DFT results

DFT (r2SCAN) run on Sc2Hf3N4 (space group #164) finished: Fermi-level density of states = 0.34 per eV per atom
r2SCAN+rVV10 run on RbLiTlSe2 (space group #12) finished: Fermi-level density of states = 0.096 per eV per atom
r2SCAN+rVV10 run on Nb2TeSe8 (space group I422) finished: Fermi-level density of states = 0.11 per eV per atom
DFT (r2SCAN) run on Sc2RuZn3 (space group R-3m) finished: Fermi-level density of states = 0.56 per eV per atom
r2SCAN+rVV10 run on Y5Ge2Bi2 (space group Cmce) finished: Fermi-level density of states = 0.67 per eV per atom
DFT (r2SCAN) run on Th2Co (space group #12) finished: Fermi-level density of states = 0.89 per eV per atom
DFT (r2SCAN) run on CrFe14Ge (space group #65) finished: Fermi-level density of states = 0.62 per eV per atom
DFT (r2SCAN) run on La2NiRh3As4 (space group #115) finished: Fermi-level density of states = 0.61 per eV per atom